Calculated properties

crystal	space group	system	functional	remark	result	expt.
trigonal YMgCo2Ge2	P-3m1, #164	-	r2SCAN + spin-orbit coupling	-	orbital moment of Co for a-axis magnetisation 0.058 μB	-
monoclinic PtTe2Br	C2/m, #12	-	r2SCAN+rVV10	-	atomic volume 27.6 Å³ per atom	-
Sr2Pd3Ge	R-3m	-	r²SCAN	-	zz component of the Sr electric-field-gradient tensor in its principal axis system 2.32 ×10²¹ V/m²; electric field gradient asymmetry η at the strontium nucleus 0.00; magnitude of the Sr quadrupole coupling constant 17.1 MHz; highest ν_NQR(Sr) 2.85 MHz; zz component of the Pd electric-field-gradient tensor in its principal axis system -7.80 ×10²¹ V/m²; electric field gradient asymmetry η at the palladium nucleus 0.25	-
cubic Cs2LiFe(CN)6	Fm-3m, #225	-	r2SCAN + spin-orbit coupling	-	μ_orb of Fe (spins ∥ [1 1 −1]) 0.002 μB; μ_orb of Fe (spins ∥ [1 −1 0]) 0.033 μB	-
orthorhombic Co2Ni	Cmcm, #63	-	r2SCAN + spin-orbit coupling	-	magnetocrystalline anisotropy K 1.07 MJ/m³; magnetic anisotropy energy (MAE) 0.071 meV per magnetic atom; μ₀H_K 1.7 T; dimensionless magnetic hardness (κ) 0.74; BH_max limit 485 kJ/m³; spin magnetization μ₀M 1.56 T	-
amorphous SiAlYOxNy (Si:Al:Y = 65:30:5, O:N = 38:62)	-	-	r²SCAN	a learned potential made the glass	zero-frequency dielectric constant 9.25	-
monoclinic KH2PO4	Cc, #9	-	r²SCAN	-	hull distance 6 meV atom⁻¹; crystal binding energy relative to isolated atoms 4.49 eV per atom; D_calc 2.32 g/cm³	KH2PO4 (phase not stated): density = 2338 kg/m³ (single crystal, tetragonal -42m)
amorphous Mg–Cu (70 at.% Mg and 30 at.% Cu)	-	-	r²SCAN	a learned potential made the glass; not converged	thermopower S at T = 300 K 3.6 μV/K	-
monoclinic ordered ZnTe0.25S0.25Se0.5	Cm, #8	+1.2% uniaxial deformation along [010]	r²SCAN	-	atomic volume 23.4 Å³ per atom	-
cubic LiGaSi	F-43m, #216	-	r2SCAN + spin-orbit coupling	The undoped crystal's own electrons and holes change the coefficient by 10 μV/K or more up to 10¹⁹ per cm³ at 600 K and up to 10²⁰ at 900 K, and the second set's often at heavier doping and lower temperature too. Those values hang on the gap, and on giving electrons and holes the same relaxation time. r2SCAN usually makes a gap too narrow. HSE06 gives these bands a gap of 0.54 eV	undoped Seebeck coefficient α at 300 K (scattering rate ∝ DOS) 260 μV/K; undoped Seebeck coefficient α at 600 K (scattering rate ∝ DOS) 150 μV/K; undoped Seebeck coefficient α at 900 K (scattering rate ∝ DOS) 127 μV/K	-
orthorhombic MgSb	Pbca, #61	-	r2SCAN+rVV10	-	energy separation between the two highest valence bands 0.00 eV	-
hexagonal Sc3Ru2RhAl3	P-62m, #189	-	r²SCAN	-	C_abs/V of a small sphere in water (400–700 nm) 13 μm²/μm³; C_abs/V of a small sphere in water (700–1350 nm) 4.4 μm²/μm³	-
orthorhombic ordered SrMg0.25Zn0.75	Pmm2, #25	neutral zinc vacancy (7-fold site), 32-atom cell, μ_i = μ_i(pure element)	vdW-DF2	doubtful: it includes the strain energy of another functional's geometry	formation energy E_f 1.13 eV	-
cubic ordered AlSb0.25As0.75	P-43m, #215	-	r2SCAN+rVV10 and r2SCAN	signs depend on the cell's orientation	e14 coefficient 0.07 C/m2	-
cubic Pd2HfIn	Fm-3m, #225	-	rev-vdW-DF2	-	unit cell dimension a 6.547 Å	a = 6.53 Å (L2_1 Heusler, polycrystal, powder XRD)
triclinic BaAg2GeSe3S	P1, #1	-	r2SCAN and r2SCAN+rVV10	-	frequency of the highest polar LO mode 389 cm^-1	-
ZrTiO4	P1	-	r²SCAN	-	frequency of the highest polar LO mode 829 cm^-1	-
orthorhombic Hg2CdSe2S	Cmc21, #36	n-type carriers	HSE06 + spin-orbit coupling	-	S at carrier concentration 1e+18 cm⁻³ and T = 600 K -239 μV/K; S at carrier concentration 1e+19 cm⁻³ and T = 600 K -94 μV/K	-
rhombohedral In3GaAl3P7	R3m, #160	(0001) in-plane biaxial strain of +2%, no out-of-plane cell relaxation	r²SCAN	-	reciprocal of the direction-averaged inverse hole effective mass 0.303 mₑ; energy relative to the unstrained structure 10.34 meV atom⁻¹; mean in-plane normal stress in the tension-positive convention 3.551 GPa	-
rhombohedral CdHfN2	R-3m, #166	-	HSE06	-	theoretical E_g (direct) 2.064 eV	-
In5N2PAs2	R3m	(11-20) surface, 3.9 Å film	r2SCAN+SOC	-	E_vac − E_CBM 3.79 eV	-
hexagonal RbMnI3	P63/mmc, #194	aluminum atom occupying a manganese lattice site, 1 out of 6	PBEsol	-	ΔE_sub 0.28 eV	-
orthorhombic Y2NiB10	Pbam, #55	-	r²SCAN	-	L* (CIELAB colour) 70; a* value 0.00; CIELAB b* 6; C* 6	-
In8As7Sb	P-4m2	-	HSE06	-	theoretical bandgap 0.30 eV	-